Simulation summary

Hg₃S₂Se (space group Cc) / r²SCAN+rVV10 / reflectance (589 nm): 28.69 % / optical constant n at 589 nm: 3.094 / absorption index k at 589 nm: 0.772 / optical constant n at 193 nm: 1.832 / absorption index k at 193 nm: 1.302
Ba-Ni-Zn compound BaNiZn (space group Pnma) / r2SCAN / mean Bader atomic volume of barium: 31.5 Å³ / mean Bader atomic volume of nickel: 21.0 Å³ / mean Bader atomic volume of zinc: 27.5 Å³
La3NiPd (space group C2/m), (001) surface, ending in Ni over La / r2SCAN / E_vac − EF: 2.64 eV
Ca₁₀P₆O₂₄Se (space group P-3), at a temperature of 300 K / r2SCAN / percentage ratio of third-order to harmonic forces under classical thermal sampling: 14
tetragonal AlGaAs₂(112) [zincblende (110)] with a cubic KBr(110) overlayer / r²SCAN+rVV10 with HSE06 band edges / Ev(KBr) - Ev(AlGaAs₂): -2.36 eV / Ec(KBr) - Ec(AlGaAs₂): 1.41 eV
anticotunnite Li₂O, C(O) defect / r²SCAN with HSE06 band edges (remark: further charges may be stable) / ZPL position for electron capture by a center of charge 0: 3.76 eV / dFC (electron capture, initial charge state 0): 1.16 eV / average phonon energy for electron capture in charge state 0: 75 meV / lower limit on the Huang–Rhys factor for electron capture by a center of charge 0: 15.5 / photoluminescence peak energy for radiative recombination of a conduction-band electron with the defect in charge state 0: 2.60 eV
Zn2InGa9 (space group P6/mmm) / r2SCAN / unscreened plasma energy of the conduction electrons: 7.92 eV / lowest plasmon energy: 13.11 eV / plasmonic FOM (−Re ε/Im ε) at 633 nm: 1.5 / solar absorptivity of the opaque material: 13 % / luminous transmittance of a 10 nm thick film: 10 % / width of the photon-energy range with hyperbolic dispersion: 0.00 eV
Pr₃Pt₃Sb₄ (praseodymium platinum antimonide) (space group I-43d) / r2SCAN / N(EF) with SOC: 0.50 per eV per atom
LaAsTe (space group P4/nmm) / r²SCAN+rVV10 / width of the photon-energy range with hyperbolic dispersion: 0.52 eV / mean interband ε″ (800–2500 nm): 14
Sr-Mg-Bi compound Sr₂MgBi₂ (space group Cmc2₁), free holes / r²SCAN with spin–orbit coupling (remark: The undoped crystal's own electrons and holes change the coefficient by 10 μV/K or more up to 10¹⁸ per cm³ at 600 K and up to 10¹⁹ at 900 K, and the second set's often at heavier doping and lower temperature too. Those values hang on the gap, and on giving electrons and holes the same relaxation time. r2SCAN usually makes a gap too narrow. HSE06 gives these bands a gap of 0.47 eV) / Seebeck coefficient at 600 K and a carrier concentration of 1e+18 cm⁻³: 475 μV K⁻¹ / Seebeck coefficient at 600 K and a carrier concentration of 1e+19 cm⁻³: 318 μV K⁻¹ / Seebeck coefficient at 600 K and a carrier concentration of 1e+20 cm⁻³: 145 μV K⁻¹ / Seebeck coefficient at 600 K and a carrier concentration of 1e+21 cm⁻³: 39 μV K⁻¹
Na3Cd3OsO8 (space group R-3m) / r2SCAN / net magnetic moment μ: 0.07 Bohr magnetons per atom
Sr-Sc-Al compound SrSc₅Al₃ (space group P6₃/mcm) / r2SCAN / bulk modulus K: 60 GPa
Rb2RuO4 (space group Pnma) / r2SCAN / calculated energy band gap: 1.37 eV
SnZnCu₂Se₃S (space group P1) / r2SCAN / bulk modulus K: 67 GPa
InSO₅H (space group C2/c) / r2SCAN / EFG tensor eigenvalue Vzz for In: -14.1 ×10²¹ V/m² / electric field gradient asymmetry η at the indium nucleus: 0.25 / In quadrupolar coupling constant CQ (absolute value): 263 MHz / max. NQR freq. (In): 43.5 MHz / EFG tensor eigenvalue Vzz for H: 4.09 ×10²¹ V/m² / electric field gradient asymmetry η at the hydrogen nucleus: 0.12
VTlF₃ (vanadium thallium fluoride) (space group Pm-3m) / AM05 / maximum spin magnetic moment on a single atom: 2.165 Bohr magnetons
LiNbO3-type SnMgO₃ (11-20) surface, O-terminated, with 2 O beneath / r2SCAN / occupied surface-state energy relative to the VBM: 1.24 eV / empty surface state depth below EC: 0.16 eV / isotropic surface stress f (tensile positive): 1.1 N/m
Eu₃Pd₂P₄ (europium palladium phosphide) (space group C2/m) / r2SCAN / plasma frequency: 2.67 eV / root mean square (RMS) electron velocity on the Fermi surface: 2.88 ×10⁵ m/s / product of electrical resistivity ρ and carrier mean free path λ: 29.9 ×10⁻¹⁶ Ω m² / smallest intraband plasma frequency: 1.27 eV / ωp,max: 3.97 eV / resistivity scaling figure of merit ρλ for the best axis: 18.3 ×10⁻¹⁶ Ω m²
Ca₄Nb₂O₉ (calcium niobium oxide) (space group P2₁/c) / HSE06 / calculated energy band gap: 4.95 eV
Hf-Sn compound HfSn₂ (space group Cmcm) / r2SCAN / formation energy from the elements: -0.21 eV/atom
O3-NaScO2 (space group R-3m) / r2SCAN / EFG tensor eigenvalue Vzz for Na: -0.80 ×10²¹ V/m² / electric field gradient asymmetry η at the sodium nucleus: 0.00 / Na quadrupolar coupling constant CQ (absolute value): 2.02 MHz / max. NQR freq. (Na): 1.01 MHz / EFG tensor eigenvalue Vzz for Sc: 2.49 ×10²¹ V/m² / electric field gradient asymmetry η at the scandium nucleus: 0.00
NiPd4Pt3 (space group I4/mmm) / r2SCAN / net magnetic moment μ: 0.34 Bohr magnetons per atom
Rb₂PtAs₂ (rubidium platinum arsenide) (space group Cmcm) / an optimally tuned hybrid (PBE-based, with a spin-orbit correction) / min. direct gap minus Eg (optimally tuned hybrid DFT): 0.02 eV
Ba-Ag-Au-Sn compound BaAgAu₄Sn₂ (space group R-3m) / r2SCAN / interband contribution to ε2 at 3 eV: 11 / interband contribution to ε2 at 5 eV: 4.5
PdF₄ (palladium fluoride) (space group Fdd2), at a temperature of 300 K / r2SCAN / intragrain lattice thermal conductivity along a for a grain size of 100 nm: 3.0 W/m-K / κL ∥ b (within one 100 nm grain): 3.8 W/m-K / κL along c in a single 100 nm grain: 1.9 W/m-K
Cu2SiTe3 (space group Cc) / r²SCANh / calculated smallest valence-to-conduction band separation at the same k-point: 1.02 eV / density ρ: 5.74 g/cc / signed distance to the hull of all other phases (positive above): 7 meV atom⁻¹ [experimental value: Cu2SiTe3 (cubic or tetragonal): density = 5.47 g/cm³ (300 K)]
Dy₂O₃ (dysprosium oxide) (space group Ia-3), Znᵢ defect / r²SCAN with HSE06 band edges / ZPL position for hole capture by a center of charge 0: 3.90 eV / reorganization energy for hole capture by the q = 0 defect: 1.27 eV / peak emission energy Eem for hole capture at charge 0 (if radiative): 2.63 eV / emission bandwidth at 300 K for hole capture by a center of charge 0: 0.69 eV
Ni-Pd compound NiPd₂ (space group I4/mmm), (101) slab, terminated by a half layer of Ni, with Pd beneath / r2SCAN / surface energy per unit area: 1.80 J/m²
Tb7RhBr12 (space group R-3) / r²SCAN+rVV10 (remark: 4f levels left out) / E above hull: 7 meV atom⁻¹ / density ρ: 5.84 g/cc
LaPd6Te2 (space group I4mm) / r2SCAN / N(EF) with SOC: 0.40 per eV per atom
Mo₄WCu₅Sr₁₀O₃₀ (space group C2/m) / r²SCAN shifted to the HSE06 gap / static refractive index n(0): 2.22 / ion-clamped dielectric constant: 4.94 / optical constant n at 589 nm: 2.32 / double refraction at long wavelengths: 0.200 / birefringence at 589 nm: 0.261 / Abbe coefficient: 16
InV₃O₉ (indium vanadium oxide) (space group C2/c), n-type carriers / HSE06 with spin–orbit coupling / Seebeck coefficient at 600 K and a carrier concentration of 1e+18 cm⁻³: -726 μV K⁻¹ / Seebeck coefficient at 600 K and a carrier concentration of 1e+19 cm⁻³: -528 μV K⁻¹ / Seebeck coefficient at 600 K and a carrier concentration of 1e+20 cm⁻³: -330 μV K⁻¹ / Seebeck coefficient at 600 K and a carrier concentration of 1e+21 cm⁻³: -132 μV K⁻¹